DFT results

r2SCAN predicts that La2ThO4Te (space group P4/mmm) has a bulk modulus B of 98 GPa. r2SCAN gives ordered Ba0.5Ca0.5B2O4 (space group #3) a density of 3.31 g/cm3, a signed distance to the hull of all other phases (positive above) of 40 meV atom⁻¹ and an energy of cohesion of 6.57 eV per atom. r2SCAN gives potassium chromite (KCrO2) (space group #227) a largest atom-resolved magnetic moment of 2.54 μ_B, a volume magnetization μ0M of 0.74 T and a lowest energy among non-FM spin configurations, referenced to FM of 5 meV per magnetic atom. r²SCAN+rVV10 gives TlCuHfSe3 (space group #63) a lowest zone-centre optical mode frequency of 32 cm^-1 and a maximum vibrational wavenumber of 223 cm^-1. MACE-MPA-0 (machine-learned potential) gives TiMoGe (space group #160) (remark: doubtful: it relaxed to a cell whose proportions differ from the given one's by over 8%) a ΔEf of -0.06 eV per atom. r²SCAN+U ΔSCF, scaled to measurement predicts that Li4CaO3 (space group #166) has an E_abs(Eu²⁺, lowest 4f→5d) of 1.95 eV and a Eu²⁺ 5d–4f emission energy of 1.65 eV. r²SCAN+rVV10 gives ThZnSi (space group #194) a volume of 20.8 Å³/atom. r²SCAN+rVV10 predicts that Tl2Au2ThTe4 (space group #12) has a ΔEf of -0.63 eV per atom. PBE predicts that a (111)-oriented surface of L12 ZrIr3 (space group #221) (13.8 Å thick) has a surface energy γ of 2.37 J m-2. r²SCAN+rVV10 predicts that Mg2Ga2Se5 (space group #164) has a volume of 23.2 Å³/atom. PBE predicts that Li5AlGe2 (space group #59) has a density of 2.55 g/cm3, an energy of cohesion of 2.71 eV per atom and a DOS at EF of 0.09 per eV per atom. r²SCAN+rVV10 gives Na2ThCl6 (space group #162) a volume of 27.3 Å³/atom.